DFT results

| compound | space group | functional | remark | result |
|---|---|---|---|---|
| MgRhGe | #62 | r2SCAN | - | interband ε2 (3 eV) 10; interband ε2 (5 eV) 7.7 |
| ordered GaP₀.₈Sb₀.₂ | #160 | PBEsol | - | elastic constant C44 39.02 GPa; Poisson's ratio (Hill average) 0.259; Vickers hardness (empirical estimate) 6.367 GPa; longitudinal speed of sound in a polycrystal 5.334 km/s; transverse speed of sound in a polycrystal 3.043 km/s; elastic Debye temperature 361.1 K |
| SrZn2CdGa | I4mm | r²SCAN+SOC | - | density of states within about 0.2 eV of the Fermi level 0.412 states/eV per atom |
| RhAuSb₆ | #12 | r²SCAN+rVV10 | - | states at Fermi level with spin-orbit coupling 0.50 per eV per atom |
| BaLuTe2F | P4/mmm | HSEsol | - | computed band gap 1.5 eV |
| ordered CdTe₀.₂S₀.₈ | #119 | r²SCAN+rVV10 | - | electron mass (in the ab plane) 0.14 m_e; electron mass (along c) 0.14 m_e |
| α-cadmium chromate | - | r2SCAN | - | bulk modulus 59 GPa |
| Y3Ru2Ga | P4/mmm | r2SCAN | metallic, and in good metals electrons carry most of the heat | electronic thermal conductivity by Wiedemann Franz at 300 K 59 W/(m K); bulk over shear modulus 2.11; longitudinal sound speed 4.69 km/s; transverse sound speed 2.53 km/s; mean sound speed 2.82 km/s; Debye temperature 306 K; minimum lattice thermal conductivity 0.72 W/(m K) |